{"compound": "Mn₃Bi₂YO₁₁", "space_group": "No. 201", "method": "r²SCAN", "volume of the unit cell (68 atoms) [Å³]": 741.2, "volume per atom [Å³]": 10.90}
{"compound": "AgMgSc₄", "space_group": "No. 123", "method": "r2SCAN+SOC", "volume of the conventional unit cell [Å³]": 138.0, "number of atoms in the cell": 6}
{"compound": "EuNi4B", "space_group": "P6/mmm", "method": "r²SCAN", "unit cell volume [Å³]": 150.2, "number of formula units Z": 2}
{"compound": "MgCd2Te3", "space_group": "P-3m1", "method": "r²SCAN", "unit cell volume (Z = 1) [Å³]": 165.9}
{"compound": "Zn₄CdS₃Te₂", "space_group": "No. 160", "method": "PET-MAD-S 1.6 (machine-learned potential)", "unit cell volume (hexagonal axes) [Å³]": 725.5, "number of formula units Z": 3}
{"compound": "IrCuK₂H₆", "space_group": "No. 164", "method": "PBEsol", "volume of the conventional unit cell (10 atoms) [Å³]": 136.3}
{"compound": "Hf₃ScO", "space_group": "No. 221", "method": "r²SCAN", "conventional cell volume [Å³]": 91.80, "number of formula units Z": 1}
{"compound": "VZrTeS₇", "space_group": "No. 1", "method": "PBE", "cell volume V [Å³]": 202.8, "number of formula units Z": 1}
{"compound": "Pb₄C₃Ge", "space_group": "No. 160", "method": "LDA", "unit cell volume (hexagonal axes) [Å³]": 513.4, "number of formula units Z": 3}
{"compound": "Pt₅Pd₃", "space_group": "No. 38", "method": "r2SCAN-L", "unit-cell volume (Z = 2) [Å³]": 249.4, "volume per atom [Å³]": 15.59}
{"compound": "FeAlO₄H₂", "space_group": "No. 43", "method": "r2SCAN+rVV10", "unit cell volume (Z = 8) [Å³]": 483.2}
{"compound": "ZnCuTiMg", "space_group": "No. 216", "method": "SCAN", "cell volume [Å³]": 237.8, "number of formula units Z": 4, "volume per atom [Å³]": 14.86}
{"compound": "CrBaK₂Cl₆", "space_group": "No. 2", "method": "r2SCAN+rVV10", "volume of the unit cell [Å³]": 552.4, "number of atoms in the cell": 20}
{"compound": "Sc₂BC₂", "space_group": "No. 69", "method": "PET-OMAD-S (machine-learned potential)", "unit cell volume [Å³]": 230.3, "number of atoms in the cell": 20}
{"compound": "ordered AlAs₀.₂Sb₀.₈", "space_group": "No. 160", "method": "PET-MAD-S 1.6 (machine-learned potential)", "volume of the unit cell (hexagonal axes, 30 atoms) [Å³]": 845.6}
{"compound": "NiAs-type MnSe", "space_group": "No. 194", "method": "PBE", "unit cell volume [Å³]": 76.64, "number of formula units Z": 2, "volume per atom [Å³]": 19.16}
{"compound": "Ba3SrO8", "space_group": "Immm", "method": "PBEsol", "unit-cell volume [Å³]": 371.3, "number of atoms in the cell": 24}
{"compound": "Al₄Cd₂S₇", "space_group": "No. 42", "method": "r2SCAN+rVV10", "volume of the conventional unit cell [Å³]": 1168, "number of formula units Z": 4}
{"compound": "RbKAgAs", "space_group": "P21/m", "method": "r²SCAN", "unit-cell volume [Å³]": 251.0, "number of formula units Z": 2, "volume per atom [Å³]": 31.38}
{"compound": "TlIrK₂H₆", "space_group": "No. 225", "method": "r²SCAN", "unit cell volume [Å³]": 562.8, "number of formula units Z": 4}
{"compound": "Co₃IrZr₂", "space_group": "No. 166", "method": "HISS", "unit cell volume (hexagonal axes) [Å³]": 253.9, "number of formula units Z": 3, "volume per atom [Å³]": 14.11}
{"compound": "Ta₁₅AuCa₈O₄₈", "space_group": "No. 1", "method": "r2SCANh", "unit-cell volume [Å³]": 920.2, "number of atoms in the cell": 72}
{"compound": "Na₂CsP", "space_group": "No. 225", "method": "LDA", "unit-cell volume [Å³]": 405.5, "number of formula units Z": 4, "volume per atom [Å³]": 25.34}
{"compound": "TeSe₂", "space_group": "No. 5", "method": "PBE", "unit cell volume [Å³]": 177.0, "number of atoms in the cell": 6, "volume per atom [Å³]": 29.50}